r2SCAN predicts that orthorhombic GaTaO4 (gallium orthotantalate) (Pnc2) (for T = 600 K) has an a-axis κph within one 100 nm crystallite of 3.3 W/m·K, a lattice thermal conductivity along the b axis within a single 100 nm grain of 3.1 W/m·K and an intragranular κ_lat along the c axis (grain size 100 nm) of 2.3 W/m·K.
r2SCAN gives Zn2GeF8 (C2/m) (at 300 K) an a-axis κph within one 100 nm crystallite of 2.2 W/m·K, a lattice thermal conductivity along the b axis within a single 100 nm grain of 3.2 W/m·K and an intragranular κ_lat along the c axis (grain size 100 nm) of 2.4 W/m·K.
r2SCAN predicts that orthorhombic BeB2C2 (Pmmn) (for T = 600 K) has an a-axis κph within one 100 nm crystallite of 46 W/m·K, a lattice thermal conductivity along the b axis within a single 100 nm grain of 9.5 W/m·K and an intragranular κ_lat along the c axis (grain size 100 nm) of 44 W/m·K.
r2SCAN predicts that orthorhombic TiY4Si2O9F6 (Cmcm) (for T = 300 K) has an a-axis κph within one 100 nm crystallite of 3.0 W/m·K, a lattice thermal conductivity along the b axis within a single 100 nm grain of 2.8 W/m·K and an intragranular κ_lat along the c axis (grain size 100 nm) of 3.8 W/m·K.
r2SCAN+U gives orthorhombic V2MnO5 (Cmcm) (for T = 600 K) an a-axis κph within one 100 nm crystallite of 3.7 W/m·K, a lattice thermal conductivity along the b axis within a single 100 nm grain of 3.6 W/m·K and an intragranular κ_lat along the c axis (grain size 100 nm) of 3.8 W/m·K.
r2SCAN+U predicts that Ca2FeSbO6 (P21/c) (at 300 K) has an a-axis κph within one 100 nm crystallite of 4.4 W/m·K, a lattice thermal conductivity along the b axis within a single 100 nm grain of 4.2 W/m·K and an intragranular κ_lat along the c axis (grain size 100 nm) of 4.6 W/m·K.
r2SCAN gives Sr2Ga2O5 (Pbca) (at 300 K) an a-axis κph within one 100 nm crystallite of 1.6 W/m·K, a lattice thermal conductivity along the b axis within a single 100 nm grain of 1.5 W/m·K and an intragranular κ_lat along the c axis (grain size 100 nm) of 2.1 W/m·K.
r2SCAN predicts that LaY3V4O16 (C222) (at 600 K) has an a-axis κph within one 100 nm crystallite of 3.4 W/m·K, a lattice thermal conductivity along the b axis within a single 100 nm grain of 2.4 W/m·K and an intragranular κ_lat along the c axis (grain size 100 nm) of 2.4 W/m·K.